r²SCAN+DMFT on the frontier bands at 600 K, paramagnetic predicts that Ba3VSe5 in Pnma, No. 62 (bands: r2scan, kelvin: 600) has a screened local moment along a single axis in paramagnetic frontier-band DMFT of 1 μB.